Cmcm YGe(001) on Fm-3m MgO(100) by r2SCAN+rVV10 (remark: this method failed a lab check: work of separation) -> work of separation 0.651 J/m²
hexagonal V<sub>2</sub>AlC(0001) covered by hexagonal LaGa<sub>2</sub>(0001) by r2SCAN+rVV10 -> work of separation 3.90 J/m², shortest distance across 2.47 Å, contact potential -0.61 eV
rhombohedral RbLuO<sub>2</sub>(0001) covered by monoclinic Sc<sub>2</sub>Si<sub>2</sub>O<sub>7</sub>(010) by r2SCAN+rVV10 -> work of separation 0.83 J/m², shortest distance across 2.18 Å, interface dipole 4.21 eV
fcc Cu(110) covered by tetragonal ZrSiSe(001), fit 4 by r2SCAN+rVV10 -> work of separation 1.40 J/m², shortest distance across 2.30 Å, contact potential 0.389 eV
rhombohedral RbYS<sub>2</sub>(0001) covered by cubic CaO(100) by r2SCAN+rVV10 -> work of separation 0.194 J/m², shortest distance across 2.93 Å, interface dipole 0.263 eV
orthorhombic Li<sub>2</sub>PdO<sub>2</sub>(011) covered by xenotime TbPO<sub>4</sub>(110) by r2SCAN+rVV10 -> work of separation 0.59 J/m², shortest distance across 2.05 Å, interface dipole 1.42 eV
Pd(111) on HfSiO<sub>4</sub>(101) by r2SCAN+rVV10 (remark: this method failed a lab check: a work of adhesion's change between two substrates) -> work of separation 1.29 J/m², work of adhesion (at most twice the metal's surface energy) 1.29 J/m², contact angle 108 degrees
L10 NbIr(101) covered by fcc Al(111) by r2SCAN+rVV10 -> work of separation 4.31 J/m², shortest distance across 2.58 Å, contact potential -0.316 eV
monoclinic ScNbO₄(110) on top of rhombohedral BaSnF₆(01-12) by r2SCAN+rVV10 -> work of separation 1.26 J/m², shortest distance across 2.00 Å, interface dipole 0.0995 eV
monoclinic LuTaO<sub>4</sub>(11-1) covered by tetragonal Co<sub>2</sub>B(110) by r2SCAN+rVV10 (remark: this method failed a lab check: work of separation) -> work of separation 1.50 J/m²
R-3m B6O(01-12) on Cmcm Ta3N5(110) by r2SCAN+rVV10 -> work of separation 2.38 J/m², shortest distance across 1.48 Å, interface dipole 0.707 eV
monoclinic LaTaO<sub>4</sub>(001) covered by monoclinic Cu<sub>2</sub>SnS<sub>3</sub>(010) by r2SCAN+rVV10 -> work of separation 0.97 J/m², shortest distance across 2.01 Å, interface dipole 2.03 eV
α-Ga(100) covered by rhombohedral Sb(0001) by r2SCAN+rVV10 -> work of separation 0.63 J/m², shortest distance across 2.96 Å, contact potential 0.02 eV
monoclinic Ga<sub>2</sub>O<sub>3</sub>(100) covered by fcc Rh(100) by r2SCAN+rVV10 (remark: this method failed a lab check: work of separation) -> work of separation 1.24 J/m²
Cmcm YSi(010) on P-4m2 AlInAs2(100) [zincblende (110)] by r2SCAN+rVV10 (remark: this method failed a lab check: work of separation) -> work of separation 1.50 J/m²
NiAl(110) on Al-terminated Ti<sub>2</sub>AlN(0001) by r2SCAN+rVV10 -> work of separation 3.00 J/m², work of adhesion (at most twice the metal's surface energy) 3.00 J/m², contact angle 59.8 degrees, spacing 2.03 Å